Calculated properties

Bi₃SbTe₆ (space group P2₁/m) / r2SCAN+rVV10 shifted to the HSE06 gap / calculated absorption edge offset above Eg 0.11 eV / energy at which direct absorption first reaches 10 per micrometre 1.32 eV / α_dir(589 nm) 63 per μm / ideal solar cell efficiency for a 0.5 μm thick absorber with direct absorption only 27.8 %
I-42d SiO2(101) on R-3c GaF3(0001), fit 3 / r2SCAN+rVV10 / closest atomic contact across the interface 1.61 Å
C in place of Ge or Si at the interface of NiSi0.5Ge0.5(010) on Si0.5Ge0.5(001), 1.62×10¹⁴ per cm² / HSE06 (remark: another sort of site lies lower; an idealized interface; the same calculation in r2SCAN failed its lab check) / interface segregation energy with respect to a bulk-like site in Si₀.₅Ge₀.₅ -0.85 eV / interface segregation energy with respect to a bulk-like site in NiSi₀.₅Ge₀.₅ -1.98 eV / E(dopant in NiSi₀.₅Ge₀.₅) − E(dopant in Si₀.₅Ge₀.₅) 1.13 eV / electron barrier change due to interface doping, ΦBn(doped) − ΦBn(clean) -0.02 eV
ScPdPt (space group Cmcm) / r²SCAN / interband ε2 averaged over 800–2500 nm 33